| compound | space group | theory | wavenumber of the lowest-lying optical phonon at the Brillouin zone centre (negative if imaginary) [cm^-1] |
|---|---|---|---|
| Fe4GaAlSn2 | Pmmm, No. 47 | PBEsol | 88.91 |